crystal & symmetry & theory & valence spin splitting [meV] & valence spin splitting coefficient α [eV Å] & conduction spin splitting [meV] & conduction spin splitting coefficient α [eV Å] \\
\hline
CaSb2O4 & P42/mbc & r²SCAN + spin-orbit coupling & 0.00 & 0.00 & 0.00 & 0.00 \\